DFT results

When Ag5CuSn2 (space group Pmm2) is calculated with PET-OMAD-S (machine-learned potential), the unit cell volume (Z = 1) is 139.3 Å³ and the volume per atom is 17.41 Å³.
We ran r²SCAN+rVV10 on CsNb2I7 (space group Fdd2) and found that its unit-cell volume is 2972 Å³, its number of atoms in the cell is 80 and its volume per atom is 37.15 Å³.